| compound | symmetry | functional | remark | bulk modulus [GPa] |
|---|---|---|---|---|
| Ca3Li4N6Si2 | C2/m | DFT-r2SCAN | - | 107 |
| BiCaMg | I4/mmm | r2SCAN+rVV10 | - | 43 |
| Ag2Li4PoTe2 | P-3m1 | r2SCAN+D4 | - | 34 |
| Cu3S4Ti | P-43m | DFT-r2SCAN | - | 39 |
| N15Zr16 | Im-3m | DFT-r2SCAN | - | 251 |
| BaCaSi2 | Pmc21 | DFT-r2SCAN | - | 40 |
| Ba6Ca | R-3m | DFT-r2SCAN | - | 9 |
| Al4LaNb | F-43m | DFT-PBEsol | - | 99 |
| Nb10Si7 | P-31m | DFT-r2SCAN | - | 198 |
| AlBF8Mg | Cm | HSE06+D3(BJ) | - | 28 |
| As4HfLa2Sc | P2/m | DFT-r2SCAN | - | 89 |
| YbPdAl2 | Cmcm | DFT-r2SCAN | - | 77 |
| C2InO6Rb | R-3 | SevenNet-0 (machine-learned potential) | - | 37 |
| Li2TeI6 | R-3 | r2SCAN+D3(BJ) | - | 14 |
| Ga2Te5 | P4/nnc | r2SCAN+rVV10 | - | 25 |
| AgK3 | Fm-3m | DFT-r2SCAN | - | 7 |
| AlBGaP3 | P3m1 | PET-MAD-S 1.6 (machine-learned potential) | - | 98 |
| Si4Y2Zr3 | P21/c | DFT-r2SCAN | - | 115 |
| BaCo2Ga3Al6 | P6/mmm | DFT-r2SCAN | - | 90 |
| AlHfZn | P-6m2 | DFT-r2SCAN | - | 124 |
| SbSc2Te | R3m | r2SCAN+rVV10 | - | 69 |
| La4Mo2O11 | P42/n | r2SCAN+U | - | 133 |
| FeIrPtRh | Pmmm | DFT-r2SCAN | - | 269 |
| PSeV | Immm | DFT-r2SCAN | doubtful | 121 |